Crystal; Theory; Remark; p-type barrier height [eV]
a-HfSiO₄/crystalline AgMo interface, interfacial oxygen 4.5 nm⁻²; r2SCAN with HSE06 band edges; "a learned potential made the glass; doubtful"; 3.831